With r²SCAN+D3(BJ), we obtain for Sc$_2$CF$_2$ in R$\bar{3}$m, no. 166 a cell volume V (hexagonal axes, Z = 3) of 194.6 Å³. Calculations on Na$_2$Rb$_3$CsO$_6$ in Pmm2, no. 25 with DFT-PBEsol yield a cell volume (Z = 2) of 484.1 Å³. With PET-MAD-S 1.6 (machine-learned potential), we obtain for BiGaN2 in P4/mmm a volume of the conventional unit cell of 54.33 Å³, a number of formula units Z of 1 and a volume per atom of 13.58 Å³. With MACE-MPA-0 (machine-learned potential), we obtain for Ir$_3$Nb in P6$_3$/mmc, no. 194 a cell volume (Z = 2) of 120.8 Å³. With DFT-r2SCAN, we obtain for Cu$_2$YSi$_2$ in I4/mmm, no. 139 a volume of the conventional unit cell (Z = 2) of 155.7 Å³. Calculations on Ba2TmCl7 in P21/c with r²SCAN+rVV10 yield a unit cell volume (40 atoms) of 1087 Å³. With HSE06+D3, we obtain for RbGeBr$_3$ in R3m, no. 160 a volume of the unit cell (hexagonal axes, Z = 3) of 498.4 Å³ and a volume per atom of 33.23 Å³. Calculations on LiNCO in Cmcm with rev-vdW-DF2 yield a unit-cell volume (16 atoms) of 167.2 Å³.